Simulation summary

Q: What does PET-OMAD-S (machine-learned potential) give for fluorite-type ScH2 in Fm-3m?
A: The unit cell volume (12 atoms) is 105.4 Å³ and the volume per atom is 8.787 Å³.

Q: What does GFN1-xTB (tight binding) give for C1 Si3 in P-4m2?
A: The unit cell volume (4 atoms) is 64.16 Å³.